DFT results

| crystal | space group | case | functional | remark | result |
|---|---|---|---|---|---|
| CoInO4 | P21/c | on the lattice of IrInO4 | r²SCAN | - | lowest optical phonon at the zone centre (negative if imaginary) -28.91 cm⁻¹ |
| Pm-3m KMgF3(100) on Fd-3m CoAl2O4(100) | - | - | r²SCAN+rVV10 | - | shortest distance across 1.81 Å; interface dipole -2.80 eV |
| PdCuSb4 | P4/mmm | - | TM | - | calculated band gap 0.00 eV |
| CuAlS₁.₇₈₆Se₀.₂₁₄ | I4̄2d | random alloy | HSE | - | calculated band gap 3.03 eV |
| Mo3Rh4 | Immm | - | r²SCAN | - | unscreened plasma energy of free electrons 6.25 eV; least unscreened plasma energy over polarisations 4.21 eV; lowest plasmon 10.07 eV; plasmonic quality −ε1/ε2 at 633 nm 0.21; sunlight absorbed by an opaque piece 29 %; daylight through a 10 nm film 9 % |
| tetragonal HfO₂(101)/trigonal Ge₂Sb₂Te₅(0001) interface | - | - | r²SCAN+rVV10 | - | work of separation 0.408 J/m²; shortest distance across 2.92 Å; interface dipole 0.234 eV |
| CaPdF6 | R-3 | electrons | r²SCAN + spin-orbit coupling | The electrons are so heavy that they may hop rather than move in bands, which the calculation assumes | highest power factor over relaxation time (300 K) 18 ×10¹⁰ W/(m K² s); highest power factor over relaxation time (600 K) 16 ×10¹⁰ W/(m K² s); highest power factor over relaxation time (900 K) 12 ×10¹⁰ W/(m K² s) |
| ordered AlAs₀.₈Sb₀.₂ | I4̄m2 | +0.5% [001] uniaxial strain | PET-OMat-S+D3(BJ) (machine-learned potential) | - | mean lattice thermal conductivity at 300 K 32.42 W/(m K); lattice thermal conductivity across the c axis at 300 K 38.62 W/(m K); mean lattice thermal conductivity at 300 K with a single isotope of each element 32.62 W/(m K) |
| TlCoGaF6 | C2 | - | r²SCAN+U shifted to the HSE06 gap | - | refractive index at long wavelengths 1.54; electronic permittivity 2.38; refractive index at 589 nm 1.56; birefringence at long wavelengths 0.002; birefringence at 589 nm 0.002; Abbe number 49 |
| BaPbMnSe₃ | Cmcm | - | r²SCAN+rVV10 shifted to the HSE06 gap | - | refractive index at 589 nm (along a) 2.97; refractive index at 589 nm (along b) 2.85; refractive index at 589 nm (along c) 3.19 |
| CsCr₂Cl₆ | P3̄1m | - | r²SCAN+U+rVV10 | - | quadrupole coupling size (Cr) 19.5 MHz; highest NQR line (Cr) 9.77 MHz; field gradient Vzz (Cl) 11.6 ×10²¹ V/m²; field gradient's asymmetry (Cl) 0.62; quadrupole coupling size (Cl) 22.8 MHz; highest NQR line (Cl) 12.1 MHz |
| Cs₂RbScCl₆ | Fm3̄m | - | r²SCAN+rVV10 | - | calculated least direct gap 4.61 eV |
| ordered Ba₀.₈₇₅Sr₀.₁₂₅S | P6̄m2 | - | GGA-PBEsol | - | formation energy -2.09 eV per atom |
| In6P4AsSb | C2 | neutral O interstitial, 36-atom cell, from the pure elements | GGA-PBEsol | - | formation energy -1.52 eV |
| Pt in place of Co at the interface of CoSi2(001) on Si(001), with half a plane of Co | - | 1.69×10¹⁴ per cm² | r²SCAN | an idealized interface; this method failed its lab check | electron barrier 0.48 eV; hole barrier 0.30 eV |
| monoclinic TaSb₂(101̄)/cubic LaCd(111) interface | - | - | r²SCAN+rVV10 | - | work of separation 2.24 J/m²; shortest distance across 2.97 Å; contact potential 2.36 eV |
| La₂Be₂O₅ | C2/c | (100) surface | r²SCAN | - | surface energy 1.14 J/m² |
| Cr₂FeAl | Pmmm | - | r²SCAN | doubtful: it relaxed to a cell whose proportions differ from the given one's by over 8% | lowest optical phonon at the zone centre (negative if imaginary) 186.3 cm⁻¹ |
| Ta3RuCd2 | P4/mmm | - | r²SCAN | - | volume 17.9 Å³ per atom |
| Cs₂K₃OsO₆ | C2/m | - | r²SCAN | - | energy above hull 29 meV/atom; cohesive energy 3.91 eV/atom; density 4.77 g/cm³; formation energy with spin-orbit coupling -1.490 eV/atom |
| ordered AlAs₀.₄Sb₀.₆ | I4̄m2 | (001) biaxial strain, ε = -2% | r²SCAN | - | lowest optical phonon at the zone centre (negative if imaginary) 58.15 cm⁻¹; mean lattice thermal conductivity at 300 K 37.88 W/(m K); lattice thermal conductivity across the c axis at 300 K 43.26 W/(m K); mean lattice thermal conductivity at 300 K with a single isotope of each element 38.70 W/(m K) |
| ordered Hf₀.₅Zr₀.₅N | Pmmn | - | AM05 | - | density of states within about 0.2 eV of the Fermi level 0.305 states/eV per atom |
| Y₁₁Pt₄Ga₉ | Cmmm | - | r²SCAN | - | plasma frequency 2.99 eV; rms Fermi velocity 3.78 ×10⁵ m/s; resistivity times mean free path 24.1 ×10⁻¹⁶ Ω m²; lowest plasma frequency 2.12 eV; highest plasma frequency 4.22 eV; resistivity times mean free path along best axis 12.8 ×10⁻¹⁶ Ω m² |
| Zr₂MoCN | C2 | - | GGA-PBEsol | - | volume 13.3 Å³ per atom |
| 6H-SiC(0001) with a LaB₆ overlayer | - | - | r²SCAN | - | interface energy 2.94 J/m² |
| InSnMoO₆ | P4₂nm | - | r²SCAN+U | - | rms displacement at 298 K (In, c) 0.056 Å; rms displacement at 298 K (In, perpendicular to c) 0.066 Å; rms displacement at 298 K (Sn, c) 0.053 Å; rms displacement at 298 K (Sn, perpendicular to c) 0.060 Å; rms displacement at 298 K (Mo, c) 0.051 Å; rms displacement at 298 K (Mo, perpendicular to c) 0.056 Å |
| Ta₂AuAl | P4/mmm | - | BEEF-vdW | - | formation energy -0.13 eV per atom |
| SrSn₂O₃ | Pcca | Sn and Sr on each other's sites, charge: 0 | r²SCAN+rVV10 | - | energy to exchange two nearby atoms 1.95 eV |
| chalcopyrite BeSiAs₂ | - | - | HSE | - | electronic permittivity 9.31; refractive index 3.05; birefringence 0.014; reflectance below the gap 0.256; electronic polarisability 13.3 Å³ per formula unit |
| NpCu₅Al₇ | Imm2 | - | r²SCAN | - | volume 14.7 Å³ per atom |
| BiAlIrO₆ | P3̄1c | - | r²SCAN | - | magnetic moment 0.00 μB per atom |
| tetragonal TiAl(110)/orthorhombic SrBi₂Ta₂O₉(100) interface | - | - | r²SCAN+rVV10 | this method failed a lab check: work of separation | work of separation 3.28 J/m² |